Calculations on SrBi2Al2O7 (R32) with r2SCAN meta-GGA yield a linear pressure coefficient of Eg of -27.9 meV/GPa, a theoretical derivative of the band gap with respect to ln V of 1.69 eV, a theoretical direct band gap deformation potential ∂Eg,dir/∂ln V of 1.69 eV and an inverse volume compressibility of 60.6 GPa.
With r2SCAN meta-GGA, we obtain for Hf2ZrSb (Cmcm) an average Hf Bader charge of 0.32 e, an average Zr Bader charge of 1.22 e and an average Sb Bader charge of -1.86 e.